| formula | space group | system | functional | result |
|---|---|---|---|---|
| TlSrVO4 | P212121 | at 300 K | r²SCAN | frequency below which heat is carried in 100 nm grains (50%) 37 cm-1; frequency below which heat is carried in 100 nm grains (90%) 335 cm-1 |
| rhombohedral PdIrTe<sub>6</sub> | R-3 | Mössbauer hyperfine parameters of 193Ir | r2SCAN+rVV10 | isomer shift against Ir metal (Ir) -0.60 mm/s |